CaMg₃GeN₄ (Cm); r2SCAN; mean Bader atomic volume of calcium: 12.8 Å^3; mean Bader atomic volume of magnesium: 5.3 Å^3; mean Bader atomic volume of germanium: 9.6 Å^3; mean Bader atomic volume of nitrogen: 19.2 Å^3
SrCe₂S₄ (I4̄2d); r2SCAN; mean Bader atomic volume of strontium: 17.6 Å^3; mean Bader atomic volume of cerium: 20.0 Å^3; mean Bader atomic volume of sulfur: 27.5 Å^3